Simulation summary

[DFT (r2SCAN)] Ta2Mn3Fe (space group P63/mmc, hexagonal): logarithmic derivative of the magnetic moment with respect to volume = 2.50, bulk modulus B = 166 GPa
[DFT (r2SCAN)] NbVMn (space group Amm2, orthorhombic): logarithmic derivative of the magnetic moment with respect to volume = 3.19, bulk modulus B = 151 GPa
[DFT (r2SCAN)] Fe3CuAl4 (space group P4/mmm, tetragonal): logarithmic derivative of the magnetic moment with respect to volume = 2.34, bulk modulus B = 114 GPa
[DFT (r2SCAN)] Zr4TaZn3 (space group P4/mmm, tetragonal): logarithmic derivative of the magnetic moment with respect to volume = 6.29, bulk modulus B = 114 GPa